| Formula | Space group | Method | Remark | Result |
|---|---|---|---|---|
| BaCa3S4 | P4/mmm | DFT (r2SCAN) | - | shear modulus (Hill average) 34.95 GPa; Young's modulus (Hill average) 86.37 GPa; elastic constant C11 97.45 GPa; elastic constant C12 43.85 GPa; elastic constant C13 21.33 GPa |
| GeC3 | P-4m2 | GFN1-xTB (tight binding) | - | shear modulus (Hill average) 201.1 GPa; Young's modulus (Hill average) 490.5 GPa; Poisson's ratio (Hill average) 0.220; longitudinal speed of sound in a polycrystal 10.34 km/s; transverse speed of sound in a polycrystal 6.200 km/s; elastic Debye temperature 995.9 K |
| CdPtSi | Pnma | MACE-MPA-0 (machine-learned potential) | doubtful: it relaxed to a cell whose proportions differ from the given one's by over 8% | shear modulus (Hill average) 29.29 GPa; Young's modulus (Hill average) 81.22 GPa; Poisson's ratio (Hill average) 0.387; longitudinal speed of sound in a polycrystal 3.825 km/s; transverse speed of sound in a polycrystal 1.645 km/s; elastic Debye temperature 214.5 K |
| monoclinic Lu₆N₃S₂O | C2/m, No. 12 | SevenNet-l3i5 (machine-learned potential) | - | shear modulus (Hill average) 77.19 GPa; Young's modulus (Hill average) 195.9 GPa; Poisson's ratio (Hill average) 0.269; longitudinal speed of sound in a polycrystal 4.777 km/s; transverse speed of sound in a polycrystal 2.686 km/s; elastic Debye temperature 359.6 K |